Task: estimate the r²SCAN result for SrLa₃Al₈ in R3m, no. 160.
Answer: resistivity–mean free path product along the worst axis 20.9 ×10⁻¹⁶ Ω m²

Q: What does r²SCAN give for Sc₃WFe₈ in R3m, no. 160?
A: The resistivity–mean free path product along the worst axis is 26.5 ×10⁻¹⁶ Ω m² and the spin polarization P of the electric current is -13 %.

Q: What does r²SCAN give for Sc3MgAl2 in P4/mmm?
A: The resistivity–mean free path product along the worst axis is 28.8 ×10⁻¹⁶ Ω m².

Q: What does r²SCAN give for Y₂FeRhGa₄ in Amm2, no. 38?
A: The resistivity–mean free path product along the worst axis is 42.9 ×10⁻¹⁶ Ω m².